Calculated properties

Formula, Symmetry, System, observed, Functional, Result
cubic scandium(III) oxide, -, -, band gap = 5.7 eV, HSE06, computed smallest valence-to-conduction band separation at the same k-point 5.69 eV
OsBa₂RbO₆, "P2₁/c, no. 14", -, -, r2SCAN, absolute value of the nuclear quadrupole coupling constant of barium 56.2 MHz; highest ν_NQR(Ba) 31.4 MHz
CsPbBr3, R-3c, -3% biaxial strain in the (0001) plane, -, evGW0@r²SCAN, computed lowest direct bandgap 3.120 eV
Al₄GeO₈, "C2/m, no. 12", "fluorine substitutional on oxygen, Wyckoff position 4i (0.17, 0, 0.22)", -, HSE06, trap level E_t − E_v (−/+) 4.95 eV; trap depth E_c − E_t (−/+) 1.00 eV
Cs₄Cl₃F, "Cmmm, no. 65", -, -, r²SCAN with spin–orbit coupling, valence-band spin-splitting energy 0.00 meV; valence-band spin-splitting constant 0.00 eV Å; conduction band spin-splitting energy 0.00 meV; coefficient α of the linear-in-k spin splitting in the conduction band 0.00 eV Å
Hf₂SbTe₂, "R3̄m, no. 166", -, -, r²SCAN+rVV10, E_f -0.8 eV/atom
SnCdAg₂Te₄, "I4̄2m, no. 121", -, -, PBEsol, computed energy band gap 0.0 eV
Na₃SrB₂O₆, "P3̄m1, no. 164", -, -, r2SCAN, E_f -2.3 eV/atom
Sc₃GeS₂, "Immm, no. 71", -, -, r²SCAN with the coupling to phonons, "Sommerfeld coefficient γ (r2SCAN, SOC-corrected where applicable) 5.02 mJ/(mol K²)"
HfCr₂Sr₃O₉, "C2, no. 5", -, -, r²SCAN+U, Néel point 89 K; magnetic transition temperature (MFA) 166 K; Weiss constant θ 2.3 K; width of the magnon spectrum 73 meV; spin-wave velocity along the fastest direction 14 km s⁻¹; slowest magnon speed 5.5 km s⁻¹
Li₂BaMgP₂O₈, "P3̄, no. 147", -, -, r2SCAN, max. phonon frequency 1112 cm-1; highest LO phonon frequency at Γ 1112 cm-1; phonon band center 465 cm-1; Debye temperature from the mean lattice vibrational frequency 893 K; width of the largest phonon bandgap 320 cm-1; ZPE 86.5 meV per atom
Al₂PdNi₃Ti₂, "P4̄m2, no. 115", -, -, r2SCAN, ε′(633 nm) 7.7; imaginary part of the dielectric function at 633 nm 16
Zn₂SrK₂H₈, "R3̄m, no. 166", -, -, r2SCAN, absolute value of the nuclear quadrupole coupling constant of strontium 37.6 MHz; highest ν_NQR(Sr) 6.27 MHz; EFG V_zz (Zn) -0.168 ×10²¹ V/m²; asymmetry parameter of the electric field gradient at Zn 0.00; absolute value of the nuclear quadrupole coupling constant of zinc 0.495 MHz; highest ν_NQR(Zn) 0.148 MHz
rock-salt InAs, Fm-3m, "(110) surface, ending in half a plane of InAs over InAs", "InAs (F-43m): work function = 4.9 eV (single crystal, (110) face, cleaved facet)", r2SCAN, work function Φ 4.5 eV
Fe₁₁O₁₆, "P6₃mc, no. 186", -, -, r²SCAN+U, maximum magnetic moment on an individual atom 3.91 Bohr magnetons; μ_0M_s 0.56 T; min(E_non-FM) − E_FM -218 meV per magnetic atom
LaTaN2O, Fmmm, -, -, r2SCAN, largest O–ligand distance in the first coordination shell 2.039 angstrom